crystal	symmetry	system	functional	remark	result	experiment
Cu₂CdSnS₂Se₂	C2	+1.5% (001) biaxial strain, out-of-plane dimension fixed	PBEsol	-	lowest optical phonon at the zone centre (negative if imaginary) 55.21 cm⁻¹	-
Pd₅Au₂Ga	I4/mmm	-	r²SCAN	-	states at the Fermi level per eV per atom of its element (Pd 4d) 0.92; states at the Fermi level per eV per atom of its element (Au 5d) 0.23; states at the Fermi level per eV per atom of its element (Ga 4s) 0.13; states at the Fermi level per eV per atom of its element (Ga 4p) 0.13	-
MgTiGa2	P4/mmm	-	r²SCAN	-	shear modulus 39 GPa; Young's modulus 102 GPa	-
ScAgAl	P6̄2m	-	r²SCAN	-	volume 18.6 Å³/atom	-
Ni₃(PO₄)₂·8H₂O	C2/m	-	r2SCAN+U+rVV10	-	shear modulus 34.0 GPa; Young's modulus 85.3 GPa; Poisson ratio 0.25; density 2.99 g/cm³; hydrostatic bulk modulus 53.3 GPa; universal anisotropy index 0.77	density = 2.85 g/cm³
amorphous Zr₉.₇Hf₉.₄La₈Ti₇.₆O₆₅.₃	-	-	r2SCAN+rVV10	a learned potential made the glass	density 6.49 g/cm³	-
YZnPO	R3̄m	S at the P position, in the growth environment that most promotes this defect	r2SCAN with HSE06 band edges	further charges may be stable	formation energy with Fermi level at valence band top (charge 0) 1.98 eV; formation energy with Fermi level at valence band top (charge -1) 3.76 eV	-
C₂H₂N₈O₃Pb	C2/c	-	r2SCAN+rVV10	-	elastic constant (C11) 103 GPa; elastic constant (C12) 27.8 GPa; elastic constant (C13) 50.0 GPa; elastic constant (C22) 55.3 GPa; elastic constant (C23) 23.2 GPa; elastic constant (C33) 121 GPa	-
Cs₂Ti₂S₉	R3	-	r2SCAN+rVV10	-	electrons per atom (filled shells, Cs 5p) 6.0; band centre from the valence band top (filled shells, Cs 5p) -7.86 eV; electrons per atom (filled shells, Ti 3d) 2.7; band centre from the valence band top (filled shells, Ti 3d) -2.52 eV; electrons per atom (filled shells, S 3p) 4.5; band centre from the valence band top (filled shells, S 3p) -2.90 eV	-
PdGaF₇	C2	-	r2SCAN+rVV10	-	volume 11.6 Å³/atom	-
strontium orthosilicate (Sr₂SiO₄)	Fddd	(111)-oriented surface, Sr-terminated, with O beneath, from the bulk band edges	r²SCAN	-	surface electron affinity -1.26 eV	-
BaMgSiS₄	P2₁/m	Sb at the Mg position, substitution level 1/4	TASK	-	net spin moment of the cell 1 μB; largest spin moment on one atom 0.401 μB	-
BaSrVS₄	P2₁/m	-	r2SCAN+rVV10	-	elastic constant (C46) -4.0 GPa	-
ferroelectric LiNbO3	R3c	Cr on Li's site	HSE06	further charges may be stable	emission width at 300 K (electron capture at charge +3) 0.75 eV	-
Sr₂Mg₃O₅	C2/m	-	r²SCAN	-	energy of formation -2.85 eV/atom	-
ZnBeTe₂	Pmn2₁	-	r2SCAN+rVV10	-	gap slope with pressure -36.8 meV/GPa; calculated gap slope with log volume 2.05 eV; calculated least direct gap slope with log volume -0.26 eV; hydrostatic bulk modulus 55.8 GPa	-
Ta₂NbAsP₂(010)	Amm2	10.0 Å thick	r²SCAN	-	surface energy 2.65 J/m2	-
Y₃Ru₂Cu	P4/mmm	-	r²SCAN	-	resistivity times mean free path along worst axis 17.2 ×10⁻¹⁶ Ω m²	-
Rb₂PbO₃	Cmc2₁	-	r²SCAN	-	lattice thermal conductivity along a at 300 K by the Boltzmann equation in r2SCAN 0.91 W/(m K); lattice thermal conductivity along b at 300 K by the Boltzmann equation in r2SCAN 0.88 W/(m K); lattice thermal conductivity along c at 300 K by the Boltzmann equation in r2SCAN 1.67 W/(m K); free path beyond which half of the heat is carried at 300 K by the Boltzmann equation in r2SCAN 5.8 nm; mean lattice thermal conductivity with one isotope of each element at 300 K by the Boltzmann equation in r2SCAN 1.16 W/(m K); share of the heat-carrying phonons' scattering that is by four-phonon collisions at 300 K by the Boltzmann equation in r2SCAN 15.8 %	-
sodium zinc arsenate (NaZnAsO₄)	P6₃	-	r²SCAN	-	mean Bader charge (Na) 0.90 e; mean Bader charge (Zn) 1.35 e; mean Bader charge (As) 2.82 e; mean Bader charge (O) -1.27 e	-
Sc₆IrIn₅	Immm	-	r²SCAN	-	resistivity times mean free path along worst axis 25.5 ×10⁻¹⁶ Ω m²	-
Mg3CdO4	Pmmm	-	r²SCAN	-	energy of formation -2.46 eV/atom	-
magnesium indium telluride (MgIn₂Te₄)	Ama2	-	PBEsol	-	volume 34.6 Å³/atom	-
NaYP₄O₁₂	P2₁/c	-	r²SCAN	-	hole mass (normal to the ab plane) 3.8 m_e; hole mass (along b) 11 m_e	-
RbBaPS₄	Pnma	-	r2SCAN+rVV10	-	band centre from the valence band top (filled shells, S 3p) -2.09 eV	-
HfTi₂Co₄As₄	Pm	-	r²SCAN	-	field gradient Vzz (Hf) -14.6 ×10²¹ V/m²; field gradient's asymmetry (Hf) 0.74; quadrupole coupling size (Hf) 1193 MHz; highest NQR line (Hf) 241 MHz	-
HfCr₃C₂N₂	C2/m	-	LDA	-	density of states within about 0.2 eV of the Fermi level 0.441 states/eV per atom	-
In₃SbO₆	R3̄	-	r²SCAN	-	density 6.10 g/cm³; energy above competing phases 43 meV/atom; cohesive energy 4.37 eV/atom	-
wolframite-type MgMoO4	P2/c	-	HSE06	doubtful	hole mass (harmonic mean over directions) 1.469 m_e	-
YScIn₂N₄	I4/mmm	at 16 GPa	r²SCAN	-	volume 12.0 Å³/atom	-
Sn₆As₄OS	Pm	-	r²SCAN	-	energy of formation -0.23 eV/atom	-
TiAl3-type TaGa₃(110)	-	-	r²SCAN	-	surface energy 1.27 J/m2	-